compound & space group & functional & result \\
\hline
SrAg2SiS3Se & P1 & DFT (PBEsol) & cell volume 175.7 Å³; number of atoms in the cell 8 \\
La4Bi3Te & I4/mmm & r2SCAN+rVV10 & conventional cell volume 570.9 Å³; number of formula units Z 2 \\